{"compound": "ZrIr2SiGe", "space_group": "I4mm", "method": "PET-OMat-S (machine-learned potential)", "formation energy per atom [eV atom⁻¹]": -0.71}
{"compound": "Sr2Ca2Bi2O", "space_group": "I4/mmm", "method": "r²SCAN+rVV10", "average volume per atom [Å3/atom]": 28.3}
{"compound": "Zn3As2O8", "space_group": "P21/c", "method": "r2SCAN meta-GGA", "CBM effective mass [m_0]": 0.34}
{"compound": "Zr0.65Al0.35O0.91N0.61 glass", "method": "r²SCAN+rVV10", "remark": "a learned potential made the glass", "gravimetric density [g/cm³]": 4.837, "Young's modulus [GPa]": 149.416, "average cation coordination number": 5.372, "mean nearest-neighbour bond distance [angstrom]": 2.067, "formation energy [eV atom⁻¹]": -2.662}
{"compound": "magnesium nickel oxide (Mg2NiO3)", "space_group": "C2/m", "system": "(111) surface, top layer MgNiO2, then Mg2O2, from the bulk band edges", "method": "r²SCAN+U", "surface EA [eV]": 1.31}
{"compound": "SrMgGe2O6", "space_group": "C2/c", "method": "r2SCAN meta-GGA", "formation energy per atom [eV atom⁻¹]": -2.46}
{"compound": "cesium potassium indium bromide (CsK2InBr4)", "space_group": "I4/mmm", "method": "DFT-LDA", "bulk modulus K [GPa]": 23}
{"compound": "Pd3Ca2GeSi4", "space_group": "P-4m2", "method": "r2SCAN meta-GGA", "calcium electric field gradient (Vzz) [×10²¹ V/m²]": 1.80, "EFG asymmetry parameter η at the Ca site": 0.41, "absolute value of eQV_zz/h at the calcium nucleus [MHz]": 1.77, "highest-frequency Ca NQR line [MHz]": 0.374, "germanium electric field gradient (Vzz) [×10²¹ V/m²]": -8.55, "EFG asymmetry parameter η at the Ge site": 0.00}
{"compound": "ordered Sr0.5Ca1.5Ge", "space_group": "Pmc21", "system": "Ca monovacancy, site 2b at 0.5 0.18 0.67, in the growth that favours it most", "method": "r²SCAN with HSE06 band edges", "remark": "further charges may be stable", "E_form at the VBM (q = +4) [eV]": 2.40, "E_form at the VBM (q = +2) [eV]": 1.96, "E_form at the VBM (q = +1) [eV]": 2.11, "E_form at the VBM (q = -1) [eV]": 2.06, "E_form at the VBM (q = -2) [eV]": 2.10}
{"compound": "neodymium monotelluride (100)/tungsten carbide (10-10) interface", "method": "r²SCAN+rVV10", "interfacial work of separation [J m⁻²]": 2.44, "d_min (film–substrate) [angstrom]": 2.57, "contact potential difference (CPD) [eV]": -2.51}
{"compound": "Mn7H4P6O24", "space_group": "P-1", "method": "r²SCAN+U", "formation energy per atom [eV atom⁻¹]": -2.26}
{"compound": "C20H12CuN2O4", "space_group": "C2/c", "method": "r²SCAN+rVV10", "calculated electronic band gap [eV]": 1.81}